Simulation summary

Task: estimate the rev-vdW-DF2 result for Y<sub>6</sub>SiC<sub>2</sub>I<sub>6</sub> in C2/m, no. 12.
Answer: volume of the conventional unit cell (30 atoms) 850.9 Å³

Task: estimate the r2SCAN meta-GGA result for Sc<sub>2</sub>Ga<sub>4</sub>O<sub>9</sub> in P-3c1, no. 165.
Answer: volume of the conventional unit cell 318.0 Å³ and number of atoms in the cell 30

Q: What does DFT (PBEsol) give for bismuthinite (Bi2S3) in Pnma?
A: The volume of the conventional unit cell (Z = 4) is 486.0 Å³.

Q: What does MACE-MPA-0 (machine-learned potential) give for Ta3TiSi8 in C222?
A: The volume of the conventional unit cell (24 atoms) is 346.1 Å³.

Q: What does r2SCAN meta-GGA give for LiAg2Ge in Fm-3m?
A: The volume of the conventional unit cell is 258.6 Å³ and the number of formula units Z is 4.

Task: estimate the HSE06 hybrid DFT result for TlRuO<sub>3</sub> in R-3, no. 148.
Answer: volume of the conventional unit cell (hexagonal axes) 580.8 Å³, number of formula units Z 6 and volume per atom 19.36 Å³

Task: estimate the r2SCAN meta-GGA result for Nb<sub>4</sub>C<sub>3</sub>N in P6<sub>3</sub>/mmc, no. 194.
Answer: volume of the conventional unit cell 178.4 Å³ and number of atoms in the cell 16

Task: estimate the r2SCAN meta-GGA result for PbHf<sub>6</sub>O<sub>13</sub> in P-1, no. 2.
Answer: volume of the conventional unit cell 494.8 Å³ and number of formula units Z 2